{"formula": "Y₄Ni₁₁In₂₀", "sg": "C2/m, no. 12", "xc": "DFT (r2SCAN)", "conventional cell volume [Å³]": 1318, "number of formula units Z": 2}
{"formula": "hexagonal Li₂O₂", "xc": "optB86b-vdW", "unit cell volume [Å³]": 64.96, "number of formula units Z": 2, "volume per atom [Å³]": 8.120}
{"formula": "PbSi₅Ge₆", "sg": "P3m1, no. 156", "xc": "PET-MAD-S 1.6 (machine-learned potential)", "unit-cell volume (Z = 1) [Å³]": 275.0, "volume per atom [Å³]": 22.92}
{"formula": "K₃ScU₂O₉", "sg": "P3̄m1, no. 164", "xc": "DFT (r2SCAN)", "volume of the conventional unit cell [Å³]": 221.8, "number of atoms in the cell": 15, "volume per atom [Å³]": 14.79}
{"formula": "Ba2SrTi3O9", "sg": "Amm2", "xc": "rigid-ion Morse (force field)", "remark": "doubtful", "unit cell volume [Å³]": 377.2, "number of atoms in the cell": 30}
{"formula": "Mn4Co3Ni", "sg": "Fmm2", "xc": "DFT (r2SCAN)", "cell volume [Å³]": 324.1, "number of formula units Z": 4}
{"formula": "HfPd₅", "sg": "Cmmm, no. 65", "xc": "DFT (LDA)", "cell volume [Å³]": 177.9, "number of formula units Z": 2, "volume per atom [Å³]": 14.83}
{"formula": "Co₆GeB₂", "sg": "Immm, no. 71", "xc": "DFT (r2SCAN)", "volume of the conventional unit cell [Å³]": 346.3, "number of atoms in the cell": 36}
{"formula": "sulvanite-type Cu₃TaSe₄", "xc": "DFT-PBE", "unit cell volume [Å³]": 186.5, "number of atoms in the cell": 8, "volume per atom [Å³]": 23.31}
{"formula": "Mn13Si3", "sg": "P4mm", "xc": "DFT (r2SCAN)", "cell volume [Å³]": 200.6, "number of atoms in the cell": 16}
{"formula": "Co₄NiAg", "sg": "Amm2, no. 38", "xc": "EAM (force field)", "unit cell volume [Å³]": 147.5, "number of atoms in the cell": 12}
{"formula": "rock-salt CdTe", "sg": "Fm-3m", "xc": "DFT-PBEsol", "cell volume (Z = 4) [Å³]": 214.2}